Ga2O3 (R-3c); DFT-r2SCAN (remark: a coarse k-mesh leaves it low); high-frequency dielectric constant 4.0; vs expt.: electronic permittivity 3.69 (α, corundum)
Al2N3H3 (Cmc21, No. 36); DFT-r2SCAN; high-frequency dielectric constant 3.37; frequency of the softest optical mode at the Brillouin-zone center 187 1/cm; maximum phonon frequency ω_max at Γ (with NAC) 3403 1/cm; average polar-mode frequency ⟨ω⟩ 386 1/cm
Zn2Fe3CrO8 (R-3m, No. 166); r²SCAN+U and HSE06; high-frequency dielectric constant 4.65; ionic dielectric constant 8.78; n 2.16; birefringence δ 0.013; sub-gap reflectivity R 0.134; clamped-ion polarisability 19.5 Å³ per formula unit
Hf2(CN2)F6 (P4/mbm, No. 127); DFT-r2SCAN; high-frequency dielectric constant 2.73; frequency of the softest optical mode at the Brillouin-zone center 20 1/cm; maximum phonon frequency ω_max at Γ (with NAC) 2326 1/cm
TbCrO3 (Pnma, No. 62); r²SCAN+U and HSE06; high-frequency dielectric constant 4.65; ionic dielectric constant 11.0; n 2.16; birefringence δ 0.033; sub-gap reflectivity R 0.134; clamped-ion polarisability 7.21 Å³ per formula unit
La3MnFeS7 (P63); r²SCAN and HSE06; high-frequency dielectric constant 6.72; ionic dielectric constant 12.5; n 2.59; birefringence δ 0.013; sub-gap reflectivity R 0.197; clamped-ion polarisability 43.0 Å³ per formula unit
Ba2NF (R-3m, No. 166); DFT-r2SCAN; high-frequency dielectric constant 4.82; n 2.19; birefringence δ 0.223; sub-gap reflectivity R 0.140; clamped-ion polarisability 12.3 Å³ per formula unit; highest infrared-active longitudinal optical mode frequency 436 1/cm
La3SiO2N3 (Fmm2); DFT-HSE06; high-frequency dielectric constant 5.85; n 2.42; birefringence δ 0.024; sub-gap reflectivity R 0.172; clamped-ion polarisability 19.0 Å³ per formula unit
Ba2CoGe2O7 (P-421m); r²SCAN+U and HSE06; high-frequency dielectric constant 3.05; ionic dielectric constant 5.79; n 1.75; birefringence δ 0.004; sub-gap reflectivity R 0.074; clamped-ion polarisability 19.0 Å³ per formula unit
CuAu-ordered GaAlAs2 (P-4m2, No. 115); HSEsol; high-frequency dielectric constant 9.44; frequency of the softest optical mode at the Brillouin-zone center 92 1/cm; maximum phonon frequency ω_max at Γ (with NAC) 402 1/cm
ZrF4 (C2/c); DFT-r2SCAN; high-frequency dielectric constant 2.71; ionic dielectric constant 9.91; n 1.65; birefringence δ 0.056; sub-gap reflectivity R 0.060; clamped-ion polarisability 5.32 Å³ per formula unit; vs expt.: refractive index 1.59 (monoclinic, at 589 nm, single value)
Ba2CuSi2O7 (P-421m); r²SCAN and HSE06; high-frequency dielectric constant 2.93; ionic dielectric constant 5.69; n 1.71; birefringence δ 0.042; sub-gap reflectivity R 0.069; clamped-ion polarisability 17.1 Å³ per formula unit
La2O2(O2) (Amm2, No. 38); DFT-r2SCAN; high-frequency dielectric constant 4.09; ionic dielectric constant 12.2; n 2.02; birefringence δ 0.122; sub-gap reflectivity R 0.114; clamped-ion polarisability 11.3 Å³ per formula unit
K3(HF)2(HSO4)(SO4) (C2, No. 5); DFT-r2SCAN; high-frequency dielectric constant 2.12; ionic dielectric constant 4.12; n 1.46; birefringence δ 0.011; sub-gap reflectivity R 0.034; clamped-ion polarisability 15.8 Å³ per formula unit
ZnAl4S7 (Pmn21, No. 31); DFT-HSE06; high-frequency dielectric constant 4.01; n 2.00; birefringence δ 0.080; sub-gap reflectivity R 0.112; clamped-ion polarisability 34.6 Å³ per formula unit
SrNbF7 (P21/m); DFT-r2SCAN; high-frequency dielectric constant 2.48; ionic dielectric constant 6.32; n 1.57; birefringence δ 0.032; sub-gap reflectivity R 0.050; clamped-ion polarisability 9.27 Å³ per formula unit
Y3IrO7 (P21/m); r²SCAN and HSE06 (remark: has imaginary modes); high-frequency dielectric constant 5.06; n 2.25; birefringence δ 0.110; sub-gap reflectivity R 0.148; clamped-ion polarisability 19.2 Å³ per formula unit; highest infrared-active longitudinal optical mode frequency 763 1/cm
hexagonal elpasolite Cs2NaAlF6 (R-3m, No. 166); DFT-HSE06; high-frequency dielectric constant 2.13; n 1.46; birefringence δ 0.007; sub-gap reflectivity R 0.035; clamped-ion polarisability 10.6 Å³ per formula unit
monoclinic K2TeBr6; DFT-HSE06; high-frequency dielectric constant 3.87; n 1.97; birefringence δ 0.005; sub-gap reflectivity R 0.106; clamped-ion polarisability 34.7 Å³ per formula unit
Sr3BCNCl2 (Pnma, No. 62); DFT-r2SCAN; high-frequency dielectric constant 3.92; ionic dielectric constant 5.81; n 1.98; birefringence δ 0.206; sub-gap reflectivity R 0.108; clamped-ion polarisability 20.5 Å³ per formula unit
Ba5SrTe6 (C2/m, No. 12); r²SCAN and r²SCAN+rVV10; high-frequency dielectric constant 5.38; ionic dielectric constant 5.69; n 2.32; birefringence δ 0.001; sub-gap reflectivity R 0.158; clamped-ion polarisability 71.7 Å³ per formula unit
Rb3TiCl6 (C2/c); DFT-HSE06; high-frequency dielectric constant 2.71; n 1.64; birefringence δ 0.014; sub-gap reflectivity R 0.059; clamped-ion polarisability 25.0 Å³ per formula unit
K2CrOF5 (Cmcm, No. 63); r²SCAN+U and HSE06; high-frequency dielectric constant 2.20; ionic dielectric constant 3.54; n 1.48; birefringence δ 0.054; sub-gap reflectivity R 0.038; clamped-ion polarisability 9.22 Å³ per formula unit
CaMn2O6 (C2/m, No. 12); r²SCAN+U and HSE06; high-frequency dielectric constant 7.40; ionic dielectric constant 7.52; n 2.72; birefringence δ 1.701; sub-gap reflectivity R 0.214; clamped-ion polarisability 17.2 Å³ per formula unit